Simulation summary

Within PBEsol, Ir2Rh4Al3Cd3 [Pmmm] is found to have a unit-cell volume of 175.3 Å³ and a number of formula units Z of 1.